DFT results

compound  space group  method  result
Au2In3  P-3m1  PET-OMat-S (machine-learned potential)  volume of the unit cell 122.4 Å³; number of atoms in the cell 5
MgO  P42/mnm  DFT (LDA)  volume of the conventional unit cell 96.17 Å³; number of formula units Z 4
Ti4Cr3N7  C2/m  SevenNet-l3i5 (machine-learned potential)  volume of the conventional unit cell (Z = 2) 262.1 Å³; volume per atom 9.360 Å³
Li2BaAs2  I4/mmm  PET-OMAD-S (machine-learned potential)  volume of the conventional unit cell 213.9 Å³; number of formula units Z 2
AuGa26As27  F-43m  DFT (r2SCAN)  conventional cell volume (216 atoms) 4929 Å³
Hg5Ga16Ge3As24  Pmm2  DFT (r2SCAN)  volume of the unit cell (48 atoms) 1141 Å³
Ca2Pt3Si  P63/mmc  DFT (r2SCAN)  volume of the unit cell 214.7 Å³; number of formula units Z 2; volume per atom 17.89 Å³
Zn5S4Se  R3m  PET-OMat-S (machine-learned potential)  cell volume V (hexagonal axes) 625.9 Å³; number of formula units Z 3